DFT results

Bi2La4SeS (Imma, orthorhombic)
functional: r²SCAN+rVV10
mean atomic volume: 31.3 A^3/atom

NbTi2O6 (P-31m, trigonal)
functional: r²SCAN+U
mean atomic volume: 10.7 A^3/atom